Calculated properties

Compound; Space group; Case; Method; Longest Ti–X distance (X = first-shell neighbor) [angstrom]; Mean strain normal to the load axis [%]
TiPdGe; Pnma; +1% uniaxial strain along [001]; r2SCAN; 3.411; -0.320